DFT results

[PET-OMAD-S+D3(BJ) (machine-learned potential)] Bi1 Li5 O1 (F-43m): unit cell volume (28 atoms) = 441.2 Å³
[optPBE-vdW] rhombohedral beta-CuCNS: cell volume (hexagonal axes) = 212.6 Å³, number of atoms in the cell = 12
[GGA-PBEsol] Ga1 Y1 (Cmcm): unit cell volume (8 atoms) = 185.3 Å³
[r2SCAN+rVV10] C5H11Cl2O3V (P-1): unit-cell volume (44 atoms) = 443.5 Å³